## BaMg₂P₂ in P3̄m1
r2SCAN+rVV10 results
unit cell volume (Z = 1): 124.5 Å³
volume per atom: 24.89 Å³

## NbNiB₂ in Pnma
r2SCAN+rVV10 results
unit cell volume: 152.1 Å³
number of formula units Z: 4

## SiAsH₆F in R3m
r2SCAN+D3(BJ) results
unit cell volume (hexagonal axes): 395.6 Å³
number of formula units Z: 3

## orthorhombic antiperovskite Sr₃SiO
r2SCAN+D4 results
unit cell volume (20 atoms): 509.4 Å³

## Li₄NH in I4₁/a
HSE06 hybrid DFT results
unit cell volume: 227.3 Å³
number of formula units Z: 4

## Mn₂PtPd in Pmmm
PET-OMat-S (machine-learned potential) results
remark: doubtful: it relaxed to a cell whose proportions differ from the given one's by over 8%
unit cell volume (4 atoms): 60.40 Å³

## SnHg₅S₃TeSe₂ in Cm
DFT (PBEsol) results
unit cell volume: 573.4 Å³
number of formula units Z: 2
volume per atom: 23.89 Å³

## La₂GeI₂ in R3̄m
rev-vdW-DF2 results
unit cell volume (hexagonal axes, 15 atoms): 556.3 Å³

## Ir₆SnGe in I4̄2m
DFT (PBEsol) results
unit cell volume: 236.6 Å³
number of formula units Z: 2

## RhAsTe in P2₁3
r2SCAN+rVV10 results
unit cell volume: 236.2 Å³
number of formula units Z: 4

## Tl4Y7UCl28 in P1
r2SCAN+rVV10 results
unit cell volume (40 atoms): 1080 Å³
volume per atom: 27.00 Å³

## Li2F in P-3m1
DFT (PBE) results
unit cell volume (Z = 1): 36.49 Å³
volume per atom: 12.16 Å³

## CdZnPb₂As₄ in I4̄
r2SCAN meta-GGA results
unit cell volume: 452.6 Å³
number of formula units Z: 2
volume per atom: 28.29 Å³

## CsK₂CdI₅ in I4/mcm
r2SCAN+rVV10 results
unit cell volume: 1505 Å³
number of atoms in the cell: 36
volume per atom: 41.81 Å³

## K₂PbGe₂Se₄ in C2/m
r2SCAN meta-GGA results
unit cell volume: 509.2 Å³
number of formula units Z: 2
volume per atom: 28.29 Å³

## rock-salt BaSe
r2SCAN meta-GGA results
unit cell volume (Z = 4): 297.1 Å³

## Au₂Cu₃ in R3̄m
SOGGA results
unit cell volume (hexagonal axes, Z = 3): 207.0 Å³
volume per atom: 13.80 Å³

## AgCu4Mg3Zn in Fmm2
PET-MAD-S 1.6 (machine-learned potential) results
unit cell volume: 531.5 Å³
number of atoms in the cell: 36
volume per atom: 14.76 Å³

## AlGa₃AsSb₃ in Pmm2
r2SCAN meta-GGA results
unit cell volume (8 atoms): 218.4 Å³

## TaNi₂Ga in P4/mmm
DFT-LDA results
unit cell volume: 49.85 Å³
number of atoms in the cell: 4

## In2Ga2AlAs2Sb3 in Cm
DFT-LDA results
unit cell volume: 552.8 Å³
number of formula units Z: 2

## Sr₂Pd₆GeSb in C2/m
r2SCAN meta-GGA results
unit cell volume (20 atoms): 436.0 Å³

## Cd₃Zr in P4/mmm
rSCAN results
unit cell volume (4 atoms): 84.53 Å³

## cubic AlN in F4̄3m
PET-MAD-S 1.6 (machine-learned potential) results
unit cell volume (8 atoms): 83.51 Å³